Simulation summary

Within DFT-r2SCAN, Sc2C (space group Fd-3m) is found to have a plasma energy ħω_p of 1.24 eV, a Fermi velocity vF (rms) of 1.42 ×10⁵ m/s and an electrical resistivity times electron MFP of 48.6 ×10⁻¹⁶ Ω m². Ti4Co3Ni (space group R-3m) was studied in DFT-r2SCAN, where its plasma energy ħω_p equals 3.29 eV, its Fermi velocity vF (rms) equals 2.97 ×10⁵ m/s, its electrical resistivity times electron MFP equals 14.7 ×10⁻¹⁶ Ω m², its minimum unscreened plasma frequency equals 3.25 eV, its largest principal plasma frequency equals 3.37 eV and its ρλ along the most favorable axis equals 14.7 ×10⁻¹⁶ Ω m². Within DFT-r2SCAN, Mg16GaAl12 (space group R3m, rhombohedral) is found to have a plasma energy ħω_p of 3.98 eV, a Fermi velocity vF (rms) of 6.22 ×10⁵ m/s, an electrical resistivity times electron MFP of 21.4 ×10⁻¹⁶ Ω m², a minimum unscreened plasma frequency of 3.77 eV, a largest principal plasma frequency of 4.08 eV and a ρλ along the most favorable axis of 20.6 ×10⁻¹⁶ Ω m². ZrRh4Zn2Al (space group P4/mmm, tetragonal) was studied in DFT-r2SCAN, where its plasma energy ħω_p equals 4.03 eV, its Fermi velocity vF (rms) equals 5.99 ×10⁵ m/s, its electrical resistivity times electron MFP equals 20.3 ×10⁻¹⁶ Ω m², its minimum unscreened plasma frequency equals 3.91 eV, its largest principal plasma frequency equals 4.27 eV and its ρλ along the most favorable axis equals 18.8 ×10⁻¹⁶ Ω m². C20H12N4NiS8 (space group P-1, triclinic) was studied in r2SCAN+rVV10, where its plasma energy ħω_p equals 0.32 eV, its Fermi velocity vF (rms) equals 0.68 ×10⁵ m/s, its electrical resistivity times electron MFP equals 389 ×10⁻¹⁶ Ω m², its minimum unscreened plasma frequency equals 0.02 eV, its largest principal plasma frequency equals 0.50 eV and its ρλ along the most favorable axis equals 184 ×10⁻¹⁶ Ω m². HfZrAs (space group P-62m, hexagonal) was studied in DFT-r2SCAN, where its plasma energy ħω_p equals 2.28 eV, its Fermi velocity vF (rms) equals 3.04 ×10⁵ m/s, its electrical resistivity times electron MFP equals 30.7 ×10⁻¹⁶ Ω m², its minimum unscreened plasma frequency equals 1.89 eV, its largest principal plasma frequency equals 2.45 eV and its ρλ along the most favorable axis equals 27.0 ×10⁻¹⁶ Ω m². Within DFT-r2SCAN, Ca5La (space group P-62m, hexagonal) is found to have a plasma energy ħω_p of 1.44 eV, a Fermi velocity vF (rms) of 2.20 ×10⁵ m/s, an electrical resistivity times electron MFP of 57.2 ×10⁻¹⁶ Ω m², a minimum unscreened plasma frequency of 1.19 eV, a largest principal plasma frequency of 1.84 eV and a ρλ along the most favorable axis of 37.9 ×10⁻¹⁶ Ω m². La3Zn2Ga9 (space group Immm, orthorhombic) was studied in DFT-r2SCAN, where its plasma energy ħω_p equals 3.93 eV, its Fermi velocity vF (rms) equals 6.41 ×10⁵ m/s, its electrical resistivity times electron MFP equals 22.6 ×10⁻¹⁶ Ω m², its minimum unscreened plasma frequency equals 3.81 eV, its largest principal plasma frequency equals 4.09 eV and its ρλ along the most favorable axis equals 19.9 ×10⁻¹⁶ Ω m².